Simulation summary

We ran r2SCAN+rVV10 on Sn4Ca3SrO12 (Pm) and found that its volume of the unit cell is 250.2 Å³ and its number of formula units Z is 1.